Simulation summary

heterogenite (CoO2H) in R-3m by r2SCAN+U shifted to the HSE06 gap -> photon energy hν at the 1 per micron onset of direct absorption 4.19 eV, computed absorption onset relative to the band gap 0.15 eV, photon energy hν at the 10 per micron onset of direct absorption 4.38 eV, direct absorption coefficient at 589 nm 0.00 per μm, ideal solar cell efficiency for a 0.5 μm thick absorber with direct absorption only 0.0 %
Ti2Pd9Au in P4/mmm by r²SCAN -> Im ε_inter at ħω = 3 eV 21, Im ε_inter at ħω = 5 eV 5.9
Gd5Ru2O12 in C2/m by r2SCAN shifted to the HSE06 gap -> long-wavelength index of refraction 2.32, clamped-ion dielectric permittivity ε(∞) 5.40, real part of the complex refractive index at 589 nm 2.72, optical birefringence (λ → ∞) 0.310, birefringence at 589 nm 1.029, photon energy hν at the 1 per micron onset of direct absorption 2.23 eV
V3S4 in P6_3/m by r²SCAN -> V-projected mean phonon frequency 207 cm-1, S-projected mean phonon frequency 281 cm-1